CAM-B3LYP predicts that Al3NPAs (space group No. 156) (ε = +2% along [1-100], all other strain components zero) has a calculated min. direct gap of 2.893 eV, an energy relative to the unstrained structure of 2.918 meV/atom and a longitudinal stress in uniaxial tension (+) or compression (−) of 2.066 GPa.
r2SCAN predicts that BaSr15 (space group No. 123) has a Ba local moment of 0.04 μ_B.